DFT results

LiNiPO4 (space group Pnma) / rVV10 / unit cell volume (Z = 4): 281.7 Å³
Rh2Al2Ge (space group P-3m1) / r2SCAN meta-GGA / unit cell volume (5 atoms): 76.63 Å³ / volume per atom: 15.33 Å³
SrIrZn2 (space group R3m) / SevenNet-l3i5 (machine-learned potential) / unit cell volume (hexagonal axes): 271.2 Å³ / number of atoms in the cell: 12 / volume per atom: 22.60 Å³
PdGa2 (space group Fm-3m) / LAK / cell volume (12 atoms): 220.4 Å³
Cs4PuCl7 (space group C2/m) / r²SCAN+rVV10 / conventional cell volume: 942.2 Å³ / number of formula units Z: 2
K2AlH5 (space group P4/mmm) / MS2 / unit cell volume (8 atoms): 122.2 Å³
Rb6Li2Ag4BiSb3 (space group Cm) / HSE06 hybrid DFT / volume of the conventional unit cell (Z = 2): 1159 Å³
K2SiAs2 (space group Ibam) / r²SCAN50 / volume of the unit cell: 581.6 Å³ / number of atoms in the cell: 20
La2NiSiS6 (space group P4/mmm) / r2SCAN meta-GGA / cell volume V (10 atoms): 192.5 Å³
CeNi2In (space group Fm-3m) / AM05 / unit cell volume (16 atoms): 273.1 Å³ / volume per atom: 17.07 Å³
MnAlSi2 (space group P21/m) / r2SCAN meta-GGA / cell volume (Z = 20): 1237 Å³ / volume per atom: 15.46 Å³
hexagonal CuS / PBE0 / volume of the conventional unit cell: 205.8 Å³ / number of formula units Z: 6
hcp Ir (space group P63/mmc) / MEAM (force field) / unit-cell volume (2 atoms): 28.34 Å³
MgPbSnTe3 (space group P3m1) / MACE-MPA-0 (machine-learned potential) / volume of the conventional unit cell: 190.3 Å³ / number of atoms in the cell: 6
chalcopyrite CuAlS2 / r2SCAN meta-GGA / unit-cell volume (Z = 4): 293.8 Å³
LiSc2Pt (space group Fm-3m) / r2SCAN meta-GGA / volume of the conventional unit cell (Z = 4): 285.8 Å³ / volume per atom: 17.86 Å³
ZrSnS2Se2 (space group P2/m) / PBE+D3(BJ) / volume of the conventional unit cell: 143.2 Å³ / number of formula units Z: 1
Li3Rh2 (space group Pnma) / r²SCAN+rVV10 / cell volume V: 330.0 Å³ / number of atoms in the cell: 20
NaFeCoAs2 (space group Pmmn) / r2SCAN meta-GGA / unit cell volume (10 atoms): 187.8 Å³ / volume per atom: 18.78 Å³
InAl2GaAs2P2 (space group Pmm2) / r2SCAN meta-GGA / volume of the conventional unit cell: 182.4 Å³ / number of atoms in the cell: 8
AgAuTe (space group C222) / r²SCAN+rVV10 / unit-cell volume (Z = 4): 304.1 Å³
PbSi3C3Sn (space group Pm) / DFT-LDA / conventional cell volume: 236.6 Å³ / number of formula units Z: 2
Pt4SeS3 (space group I-42m) / r2SCAN meta-GGA / volume of the conventional unit cell: 310.2 Å³ / number of atoms in the cell: 16 / volume per atom: 19.39 Å³
Co2As (space group I4/mmm) / DFT-LDA / unit-cell volume: 73.35 Å³ / number of atoms in the cell: 6
InAlNSb (space group P21/m) / PET-OMat-S (machine-learned potential) / unit cell volume (8 atoms): 161.7 Å³
LiIn3 (space group Pm-3m) / PET-OMat-S (machine-learned potential) / volume of the unit cell (Z = 1): 95.89 Å³
RhGe3O8 (space group Cmmm) / r2SCAN meta-GGA / volume of the conventional unit cell (24 atoms): 230.6 Å³
cubic AlSb / r2SCAN meta-GGA / volume of the conventional unit cell (8 atoms): 236.4 Å³
RbInBiH (space group P3m1) / DFT-LDA / conventional cell volume: 113.5 Å³ / number of atoms in the cell: 4 / volume per atom: 28.38 Å³
Mg3SeTe2 (space group Immm) / PET-OMat-S (machine-learned potential) / unit-cell volume (12 atoms): 296.9 Å³
Sb3AlNAs3 (space group Cm) / DFT-LDA / unit-cell volume (16 atoms): 378.9 Å³ / volume per atom: 23.68 Å³
RuOsPO5 (space group C2/c) / MACE-MPA-0 (machine-learned potential) / unit cell volume (32 atoms): 366.5 Å³